Simulation summary

Crystal & Symmetry & System & Functional & Remark & Result & lab value \\
\hline
SnS2 & Pbca & on the lattice of ZrS2 & SCAN+rVV10 & - & calculated band gap 0.32 eV & unstrained SnS2 (2H, P-3m1): band gap 2.2 eV (indirect) \\
YAg2Au8 & C2/m & - & DFT-r2SCAN & - & imaginary dielectric function ε2 (interband only) at 3 eV 8.8; imaginary dielectric function ε2 (interband only) at 5 eV 5.6 & - \\
Ti6AuSb & Pm-3 & - & DFT-r2SCAN & - & shortest Ti–Ti distance 2.50 Å; NN Ti–Au separation 2.86 Å; NN Ti–Sb separation 2.89 Å & - \\
cubic yttrium sesquioxide & Ia-3 & N_O-F_O complex & DFT-HSE06 & F_O–N_O(+5) may not be converged & metastable charge-state transition level (5+/4+) referenced to the VBM 1.06 eV; metastable charge-state transition level (5+/4+) under the CBM 4.59 eV & - \\
amorphous Si66Y23La11 oxide & - & - & a learned potential & - & mass per unit volume 3.413 g/cm³; number density of atoms 69.613 atoms/nm³; average cation coordination number 4.887 & - \\
GaSi2O4(AsO4) & P32 & - & r²SCAN+rVV10 & - & B0 44 GPa & - \\
monoclinic Y4Al2O9 & - & Co_Y defect, 4e (0.28, 0.09, 0.81), under optimal growth conditions for forming this defect & r²SCAN with HSE06 band edges & - & defect formation energy at mid-gap 1.61 eV & - \\
HfWN2 & P4/mmm & - & DFT-r2SCAN & - & atomic volume 10.9 Å³ per atom & - \\
MgZnS2 & P-4m2 & - & DFT-r2SCAN & - & wavenumber of the most intense Raman band 109 cm-1; percentage contribution of the strongest mode to the total integrated Raman intensity 73; Raman scattering efficiency S of the strongest mode 34 ×10⁻⁹ per cm per sr; spectrally integrated Raman efficiency (all bands) 46 ×10⁻⁹ per cm per sr; average electronic permittivity εel 4.53 & - \\
BaAg2ZnF8 & P-1 & - & DFT-r2SCAN & - & n-type DOS effective mass 11 mₑ; effective conduction band density of states (300 K) 8.6e+20 cm^-3; spacing of the two lowest conduction bands in the spin channel of the CBM 0.01 eV; hole mass 7.1 mₑ; DOS effective mass m*_DOS (holes) 7.2 mₑ; valence-band effective DOS at 300 K 4.8e+20 cm^-3 & - \\
HfSeS & P3m1 & hole transport & r²SCAN + SOC & The undoped crystal's own electrons and holes change the coefficient by 10 μV/K or more up to 10¹⁸ per cm³ at 900 K, and the second set's often at heavier doping and lower temperature too. Those values hang on the gap, and on giving electrons and holes the same relaxation time. r2SCAN usually makes a gap too narrow. HSE06 gives these bands a gap of 1.28 eV & Seebeck coefficient S at T = 300 K and doping concentration 1e+18 cm⁻³ 425 μV/K; Seebeck coefficient S at T = 300 K and doping concentration 1e+19 cm⁻³ 237 μV/K; Seebeck coefficient S at T = 300 K and doping concentration 1e+20 cm⁻³ 108 μV/K; Seebeck coefficient S at T = 300 K and doping concentration 1e+21 cm⁻³ 38 μV/K & - \\
MgFeSi2O6 & C2/c & - & r²SCAN+U & - & elastic constant C44 68.9 GPa; elastic constant C55 60.9 GPa; elastic constant C66 34.6 GPa; elastic constant C15 24.4 GPa; elastic constant C25 5.8 GPa; elastic constant C35 2.8 GPa & - \\
FeRh4Zn2In & P4/mmm & - & DFT-r2SCAN & - & plasma energy 4.78 eV; rms Fermi velocity ⟨v_F²⟩^(1/2) 5.89 ×10⁵ m/s; bulk resistivity × electron mean free path 14.3 ×10⁻¹⁶ Ω m²; minimum plasma frequency 4.49 eV; max. plasma freq. 4.92 eV; ρλ along the most favorable axis 13.8 ×10⁻¹⁶ Ω m² & - \\
tetragonal hafnium(IV) oxide & - & +2.4% biaxial strain in (100), no Poisson relaxation & DFT-PBEsol & - & elastic strain energy 15.29 meV/atom; mean biaxial stress (tension positive) 8.628 GPa & - \\
TlCrO4Br & C2/m & - & DFT-HSE06 & - & calculated min. direct gap 2.59 eV; calculated band gap with SOC 2.50 eV; calculated direct gap Eg,dir with spin-orbit coupling included 2.57 eV & - \\
LaY2Ga & P4/mmm & - & DFT-PBEsol & - & atomic volume 27.3 Å³ per atom & - \\